Calculated properties

At the HSE06 level, rhombohedral Mg<sub>6</sub>S<sub>5</sub>Se [R3] shows a unit-cell volume (hexagonal axes) of 834.8 Å³, a number of formula units Z of 3 and a volume per atom of 23.19 Å³.
According to r²SCAN, Sr2RhO4 [I41/acd] has a unit-cell volume of 766.6 Å³ and a number of formula units Z of 8.